According to r²SCAN, C6H5O4N3 in P21/c has an electronic permittivity by r2SCAN of 3.37.

At the r²SCAN level, NbCoRuAl in F-43m, No. 216 shows a mean Bader charge (Nb) of 1.18 e, a mean Bader charge (Co) of -0.74 e, a mean Bader charge (Ru) of -2.12 e and a mean Bader charge (Al) of 1.68 e.

According to r2SCAN+rVV10, RaHfAs2 in R-3m, No. 166 has a unscreened plasma energy of free electrons of 1.88 eV, a least unscreened plasma energy over polarisations of 1.79 eV, a lowest plasmon of 11.36 eV, a sunlight absorbed by an opaque piece of 60 %, a daylight through a 10 nm film of 39 % and a width of hyperbolic range of 0.00 eV.

According to r2SCAN+rVV10, Ca2RhIn in Cm, No. 8 has a bulk modulus of 27 GPa.

According to r²SCAN, rutile PtO2 in P42/mnm has a reflectance (450 nm) of 29 %, a reflectance (550 nm) of 30 %, a reflectance (633 nm) of 27 % and a reflectance (650 nm) of 26 %.

According to RPBE, Reuss's bound, as under hydrostatic pressure, HoMnO3 in P6_3cm, No. 185 has a bulk modulus of 130 GPa.

At the r²SCAN level, Ca3YIn2 in Pmc2_1, No. 26 shows an elastic constant (C44) of 14.7 GPa, an elastic constant (C55) of 29.0 GPa and an elastic constant (C66) of 25.1 GPa.

According to r2SCAN+rVV10, Cs2NbI4Br2 in I4/mmm, No. 139 has a formation energy of -1.31 eV/atom.

At the r²SCAN level, YSc2Ni2 in Cmc21 (remark: metallic, and in good metals electrons carry most of the heat) shows a bulk over shear modulus of 4.10, a longitudinal sound speed of 4.68 km/s, a transverse sound speed of 2.01 km/s, a mean sound speed of 2.27 km/s, a Debye temperature of 250 K and a minimum lattice thermal conductivity of 0.66 W/(m K).

At the r²SCAN level, CuRuTaO6 in P4_2nm, No. 102 shows a distance to the next valence band of its spin of 0.05 eV.

At the DD-RSH-CAM level, S vacancy in Ag2CdZn3Ga2S8 in P1 (site 1a at 0.39 0.01 0.01) (remark: further charges may be stable) shows a transition level above valence band (+2/0) of 1.59 eV, a transition level below conduction band (+2/0) of 1.70 eV, a transition level above valence band (0/-2) of 3.22 eV and a transition level below conduction band (0/-2) of 0.06 eV.

According to r²SCAN, Sc5Cu2Bi in I4/mcm, No. 140 has a plasma frequency of 1.88 eV, a rms Fermi velocity of 1.58 ×10⁵ m/s, a resistivity times mean free path of 25.1 ×10⁻¹⁶ Ω m², a lowest plasma frequency of 1.60 eV, a highest plasma frequency of 2.35 eV and a resistivity times mean free path along best axis of 17.9 ×10⁻¹⁶ Ω m².

According to r²SCAN, MgZrSb in I4/mmm, No. 139 has a reflectance (450 nm) of 39 %, a reflectance (550 nm) of 39 %, a reflectance (633 nm) of 35 % and a reflectance (650 nm) of 37 %.

According to vdW-DF-C09, 1T-NbSe2 in P-3m1, No. 164 (shear strain of +3.6% between the [11-20] and [0001] directions) has a lowest optical phonon at the zone centre (negative if imaginary) of 143.6 cm⁻¹.

At the r2SCAN+rVV10 level, Ca(SCN)2·4H2O in P3_221, No. 154 shows an energy above hull of 120 meV/atom, a cohesive energy of 4.22 eV/atom and a density of 1.71 g/cm³.

At the r²SCAN level, CaY2O4 in Fd-3m, No. 227 shows a vibrational free energy (50 K) of 57 meV/atom, a vibrational free energy (100 K) of 56 meV/atom, a vibrational free energy (200 K) of 47 meV/atom, a vibrational free energy (298 K) of 30 meV/atom, a vibrational free energy (600 K) of -61 meV/atom and a vibrational free energy (1000 K) of -238 meV/atom.

According to r²SCAN, CaPtAl2 in R3m, No. 160 has a resistivity times mean free path, ρλ (in the basal plane) of 13.15 10⁻¹⁶ Ω m² and a resistivity times mean free path, ρλ (along c) of 15.12 10⁻¹⁶ Ω m².

At the r²SCAN level, La21Mn8Sn7C12 in Fm-3m, No. 225 shows an interband ε2 (0.5 eV) of 38, an interband ε2 (0.75 eV) of 25, an interband ε2 (1 eV) of 18, an interband ε2 (1.25 eV) of 15, an interband ε2 (1.5 eV) of 17 and an interband ε2 (2 eV) of 15.

At the PBEsol level, ordered Mg0.75Zn0.25Se in Cmmm, No. 65 shows a bulk modulus of 68 GPa.

At the r2SCAN with HSE06 band edges level, F on Sb's site in SrMgSbF in P4/nmm (in the growth that favours it most) shows a formation energy with Fermi level in mid gap of 1.68 eV.

As measured, Y2S3 (P21/m) has a band gap of 2.58 eV (monoclinic). According to HSE06, δ-Y2S3 in P2_1/m, No. 11 has a computed least direct gap of 2.38 eV and a computed band gap with spin-orbit coupling of 2.38 eV.

At the r²SCAN level, Mg4PdPt3 in R-3m, No. 166 (remark: elastically unstable) shows an elastic constant (C11) of 193 GPa, an elastic constant (C12) of 112 GPa, an elastic constant (C13) of 72.2 GPa, an elastic constant (C33) of 233 GPa, an elastic constant (C44) of 3.2 GPa and an elastic constant (C14) of -53.9 GPa.

According to r²SCAN, MgRh4Si6 in I-42m, No. 121 has a plasma frequency of 3.18 eV, a rms Fermi velocity of 7.47 ×10⁵ m/s, a resistivity times mean free path of 37.0 ×10⁻¹⁶ Ω m², a lowest plasma frequency of 1.81 eV, a highest plasma frequency of 3.67 eV and a resistivity times mean free path along best axis of 27.7 ×10⁻¹⁶ Ω m².

According to PBEsol+DMFT at 600 K with a fixed double counting, Fe5Ge in P-3m1 has a magnetic ions' share of the states at the poorer edge of the gap by DMFT, taken as 0 if there is no gap or a wide band sets it of 0.00 % and a mean lasting moment of the Fe atoms by DMFT of 1.65 μB.